{"formula": "monoclinic C₁₆H₂₀N₂O", "sg": "C2, No. 5", "xc": "r2SCAN+rVV10", "E_hull [meV per atom]": 127, "atomisation energy per atom [eV atom⁻¹]": 4.81, "theoretical density [g/cm3]": 1.22}
{"formula": "HfPd3Zn2", "sg": "P4/mmm", "xc": "r2SCAN meta-GGA", "theoretical density [g/cm3]": 11.20, "average nearest-neighbor distance [Å]": 2.704, "mean bond length at the Hf site for 12-fold coordination [Å]": 2.891}
{"formula": "tetragonal LiPPr", "sg": "P4/nmm, No. 129", "xc": "r2SCAN+rVV10", "theoretical density [g/cm3]": 4.97, "signed distance to the hull of all other phases (positive above) [meV per atom]": 7, "Fermi-level density of states [per eV per atom]": 0.34}
{"formula": "monoclinic Ca₄Pd₄Sn₃", "sg": "C2/c, No. 15", "xc": "r2SCAN meta-GGA", "calculated electronic band gap E_g with SOC included [eV]": 0.00}
{"formula": "monoclinic I₃LiPu", "sg": "P2₁/m, No. 11", "xc": "r2SCAN+rVV10", "effective mass of electrons along the crystallographic b axis [m₀]": 8.1, "electron m* at 8° relative to [101] [m₀]": 27}
{"formula": "amorphous silicon calcium barium oxynitride (Ca/(Si+Ca+Ba) = 0.24, Ba/(Si+Ca+Ba) = 0.06, N/(N+O) = 0.68)", "xc": "r2SCAN+rVV10", "remark": "a learned potential made the glass; this method failed its lab check; its conductivities tend to be low", "Allen–Feldman thermal conductivity κ_AF at 300 K [W m-1 K-1]": 0.948, "thermal diffusivity α at 300 K [mm²/s]": 0.475}
{"formula": "tetragonal titanium hydride (101) on tetragonal bismuth oxyfluoride (001)", "xc": "r2SCAN+rVV10 with HSE06 band edges", "remark": "this method failed a lab check: a barrier's change between two metals on one substrate", "barrier height Φ_Bp [eV]": 4.10}
{"formula": "trigonal BiGaO₆Te", "sg": "P312, No. 149", "case": "substitutional F impurity at the O site (FO)", "xc": "r2SCAN with HSE06 band edges", "PL FWHM (300 K, hole capture, initial charge -1) [eV]": 0.66}